First-principles data

| Crystal | Space group | Theory | Result |
|---|---|---|---|
| monoclinic Te3SeO12 | P2, No. 3 | PBEsol | unit cell volume (Z = 1) 199.6 Å³ |
| tetragonal Li2WSe4 | I-42m, No. 121 | r2SCAN | unit cell volume 406.4 Å³; number of formula units Z 2 |
| cubic LiSiB | F-43m, No. 216 | r2SCAN | unit cell volume (12 atoms) 133.7 Å³ |
| monoclinic HfZrS4 | P2/m, No. 10 | rVV10 | unit cell volume (12 atoms) 277.9 Å³ |
| monoclinic Li2MoO3(TeO3) | P2_1/c, No. 14 | vdW-DF3-opt2 | unit cell volume (Z = 4) 482.8 Å³ |
| monoclinic C18N2S2Br2F10 | P2_1/c, No. 14 | r2SCAN+rVV10 | unit cell volume (68 atoms) 925.5 Å³; volume per atom 13.61 Å³ |
| tetragonal V8MoW3Ni4 | I4/mmm, No. 139 | r2SCAN | unit cell volume (32 atoms) 422.3 Å³ |
| monoclinic BaSbO3 | C2/m, No. 12 | r2SCAN | unit cell volume (20 atoms) 304.2 Å³ |
| A15 Nb3Ir | - | HSE06 | unit cell volume 135.0 Å³; number of atoms in the cell 8; volume per atom 16.88 Å³ |
| rhombohedral ScGa2AlO6 | R3, No. 146 | PBE | unit cell volume (hexagonal axes) 305.1 Å³; number of atoms in the cell 30 |
| LiRhS2 | P-3m1 | PBEsol | unit cell volume (4 atoms) 61.88 Å³; volume per atom 15.47 Å³ |
| elpasolite K2LiScF6 | Fm-3m, No. 225 | r2SCAN | unit cell volume 534.4 Å³; number of atoms in the cell 40 |
| monoclinic Y2C3N6 | C2/m, No. 12 | SevenNet-l3i5 (machine-learned potential) | unit cell volume (Z = 2) 288.0 Å³; volume per atom 13.09 Å³ |
| cubic MnPd12Bi3 | Im-3m, No. 229 | r2SCAN | unit cell volume 531.8 Å³; number of atoms in the cell 32 |
| trigonal In2CAt2 | P-3m1, No. 164 | r2SCAN+D3(BJ) | unit cell volume (5 atoms) 131.5 Å³ |
| SrIrGe3 | I4mm | vdW-DF3-opt2 | unit cell volume 202.5 Å³; number of formula units Z 2; volume per atom 20.25 Å³ |
| tetragonal SrNi2As2 | I4/mmm, No. 139 | optB88-vdW | unit cell volume 184.7 Å³; number of formula units Z 2; volume per atom 18.47 Å³ |
| rhombohedral LaBiFe2O6 | R32, No. 155 | PET-OMat-S (machine-learned potential) | unit cell volume (hexagonal axes, Z = 3) 372.8 Å³ |
| rhombohedral GaAlAsSb | R3m, No. 160 | WC | unit cell volume (hexagonal axes) 311.8 Å³; number of formula units Z 3; volume per atom 25.98 Å³ |
| trigonal Mg4GeSiO8 | P3m1, No. 156 | PET-OMAD-S+D3(BJ) (machine-learned potential) | unit cell volume (14 atoms) 147.1 Å³; volume per atom 10.51 Å³ |
| orthorhombic InOF (indium oxyfluoride) | Pbcm, No. 57 | r2SCAN+rVV10 | unit cell volume 148.7 Å³; number of atoms in the cell 12 |
| orthorhombic lanthanum tantalate | - | CHGNet 0.3.0 (machine-learned potential) | unit cell volume 338.6 Å³; number of atoms in the cell 24 |
| orthorhombic Ca3In2O6 | Pbam, No. 55 | HSE06 | unit cell volume (44 atoms) 586.5 Å³; volume per atom 13.33 Å³ |
| monoclinic Ag2Ga2SSe3 | C2, No. 5 | r2SCAN | unit cell volume 382.4 Å³; number of formula units Z 2 |